Simulation summary

SrZnP₂ (Pnma, #62) by DFT-r2SCAN -> Im ε_inter at ħω = 3 eV 7.6, Im ε_inter at ħω = 5 eV 14
HfOsGe (P-62m) by DFT-r2SCAN -> Im ε_inter at ħω = 3 eV 20, Im ε_inter at ħω = 5 eV 11
TaAl3 (I4/mmm) by DFT-r2SCAN -> Im ε_inter at ħω = 3 eV 19, Im ε_inter at ħω = 5 eV 15
Ta₂Rh₃Ir₃ (Pmmm, #47) by DFT-r2SCAN -> Im ε_inter at ħω = 3 eV 37, Im ε_inter at ħω = 5 eV 12